Calculated properties

Q: What does DFT-r2SCAN give for the (103) ZrCuSiAs-type LaZnAsO surface (remark: may be polar)?
A: The surface energy γ is 0.88 J/m².

Task: estimate the DFT-r2SCAN result for the (001) Nb2Si surface (space group Pnma) (top layer Nb, then Si).
Answer: surface energy γ 2.50 J/m²

Q: What does DFT-r2SCAN give for the (10-11) surface of Ag6NiF12 (space group R-3)?
A: The surface energy γ is 0.42 J/m².

Q: What does r2SCAN+rVV10 give for the (001) Al2Zr3P8O24F10 surface (space group P-1)?
A: The surface energy γ is 0.26 J/m².

Q: What does DFT-r2SCAN give for the (10-12) Ti3Ge2N2 surface (space group P-3m1)?
A: The surface energy γ is 1.04 J/m².

Q: What does DFT-PBEsol give for the (100) Mn4RhCo3 surface (space group I4/mmm) (d_slab = 8.1 Å)?
A: The surface energy γ is 2.61 J/m².

Q: What does DFT-r2SCAN give for the (110) surface of LuCr4Al8 (space group I4/mmm) (ending in half a plane of Cr over 2 Al)?
A: The surface energy γ is 1.78 J/m².

Task: estimate the DFT-r2SCAN result for the (100) MgNi2Si2 surface (space group I4/mmm) (d_slab = 11.4 Å).
Answer: surface energy γ 1.49 J/m²

Q: What does DFT-r2SCAN give for the (10-11) surface of calcite-type GaBO3 (space group R-3c) (ending in half a plane of BO over O)?
A: The surface energy γ is 1.45 J/m².

Q: What does DFT-r2SCAN give for the (102) SrPd2Bi2 surface (space group P4/nmm)?
A: The surface energy γ is 0.69 J/m².

Q: What does DFT (LDA) give for the (100) surface of Mg2ZrRh (space group I4/mmm) (10.7 Å film) (remark: doubtful: it includes the strain energy of another functional's geometry)?
A: The surface energy γ is 1.52 J/m².

Q: What does DFT-r2SCAN give for the (310) surface of In4PbBi3 (space group I4/mcm)?
A: The surface energy γ is 0.34 J/m².

Q: What does DFT-r2SCAN give for the (100) surface of Ag18MnN6Se5O18 (space group P1)?
A: The surface energy γ is 0.45 J/m².

Q: What does DFT-HSE06 give for the (10-10) Ti2CSb surface (space group P6_3/mmc) (d_slab = 8.3 Å) (remark: doubtful: it includes the strain energy of another functional's geometry)?
A: The surface energy γ is 2.32 J/m².

Task: estimate the DFT-r2SCAN result for the (201) Y3ZrN4 surface (space group Cmmm) (top layer Y3ZrN4, then Y3ZrN4).
Answer: surface energy γ 1.21 J/m²

Q: What does DFT-r2SCAN give for the (112) Li2B4O7 surface (space group I4_1cd) (remark: perhaps lowered by a distortion)?
A: The surface energy γ is 0.96 J/m².

Q: What does MS1 give for the (110) surface of Ti2Pd2InBi (space group I-42d) (4.4 Å film) (remark: doubtful: it includes the strain energy of another functional's geometry)?
A: The surface energy γ is 1.39 J/m².

Q: What does DFT-r2SCAN give for the (331) Co7Ir surface (space group Fm-3m)?
A: The surface energy γ is 2.58 J/m².

Task: estimate the r2SCAN+rVV10 result for the (110) Ti6PbTe surface (space group Pm-3).
Answer: surface energy γ 1.70 J/m²

Q: What does r2SCAN+U give for the (100) spinel MgCr2O4 surface (remark: may be polar)?
A: The surface energy γ is 2.05 J/m².

Task: estimate the DFT-r2SCAN result for the (001) Ba(O2)2 surface (space group C2/c).
Answer: surface energy γ 0.28 J/m²

Task: estimate the DFT-r2SCAN result for the (21-31) V3C surface (space group P6_322).
Answer: surface energy γ 2.96 J/m²

Task: estimate the DFT-r2SCAN result for the (21-31) ScMnSi surface (space group P-62m).
Answer: surface energy γ 1.72 J/m²

Task: estimate the DFT-r2SCAN result for the (100) MnBe surface (space group Pm-3m).
Answer: surface energy γ 2.13 J/m²

Q: What does DFT-r2SCAN give for a (130) slab of BiMg2O2(AsO4) (space group Cmcm)?
A: The surface energy γ is 0.75 J/m².

Task: estimate the r2SCAN+rVV10 result for the (10-12) alpha-HgS surface.
Answer: surface energy γ 0.40 J/m²

Q: What does r2SCAN+U give for the (0001) BaNi3V2O8(OH)2 surface (space group R-3m) (top layer half a layer of BaO2, then H)?
A: The surface energy γ is 0.69 J/m².

Task: estimate the DFT-r2SCAN result for the (110) Pd4Se surface (space group P-42_1c).
Answer: surface energy γ 1.18 J/m²

Task: estimate the r2SCAN+U result for the (001) FeNbO4 surface (space group C2/m) (top layer O, then O and FeO).
Answer: surface energy γ 0.69 J/m²

Task: estimate the DFT-HSE06 result for the (010) NbCrTe5 surface (space group P2_1/m) (d_slab = 9.3 Å) (remark: doubtful: it includes the strain energy of another functional's geometry).
Answer: surface energy γ 0.62 J/m²

Q: What does r2SCAN+rVV10 give for the (33-1) CaCd2Te3 surface (space group Cc)?
A: The surface energy γ is 0.38 J/m².

Task: estimate the DFT-r2SCAN result for the (001) surface of Zr2TaTc2C3 (space group I4/mmm).
Answer: surface energy γ 1.99 J/m²